r2SCAN run on monoclinic CsAgLi2Sn2S4 [#8] finished: static dielectric constant = 10.1
r2SCAN run on monoclinic Mg6Se5S [#12] finished: static dielectric constant = 17.1
r2SCAN run on trigonal ordered Mg0.5Zn0.5S0.25Se0.75 [#156], uniaxially strained by +2% along [11-20] finished: static dielectric constant = 8.3
r2SCAN+D3(BJ)-ATM run on cubic ordered Mg0.25Cd0.75Se [#215] finished: static dielectric constant = 8.9
PBEsol run on triclinic HfSnMo2O10 [#2] finished: static dielectric constant = 10.2
r2SCAN and r2SCAN+rVV10 run on orthorhombic Ba2ZnAsP [#59] finished: static dielectric constant = 20.4
r2SCAN and HSE06 run on orthorhombic CuZrTiO5 [#19] finished: static dielectric constant = 21.7
r2SCAN run on scheelite-type hafnium silicate, ε_biax = +1.2% in the (110) plane finished: static dielectric constant = 14.4; vs measured: unstrained HfSiO4 (amorphous): static permittivity 11
r2SCAN+D3(BJ) run on chalcopyrite lithium indium telluride [#122], ε_biax = +1.6% in the (110) plane finished: static dielectric constant = 9.1; vs measured: unstrained LiInTe2 (tetragonal, I-42d): static permittivity 7.9
r2SCAN run on CsSbClF3 [I-42m] finished: static dielectric constant = 13.4
r2SCAN and r2SCAN+rVV10 run on trigonal ordered Hg0.5Cd0.5S [#156] finished: static dielectric constant = 13.6
r2SCAN+U+rVV10 and HSE06 run on monoclinic Co(NH3)2Cl2 [#12] finished: static dielectric constant = 5.1